Q: What does r2SCAN give for Pd2TiAl (space group P4/mmm)?
A: The bare Drude plasma energy is 4.81 eV, the minimum unscreened ħω_p over polarizations is 4.56 eV, the position of the lowest plasmon resonance is 14.15 eV, the −ε_1/ε_2 at 633 nm is 0.21, the solar absorptivity of the opaque material is 42 % and the daylight transmission at 10 nm thickness is 36 %.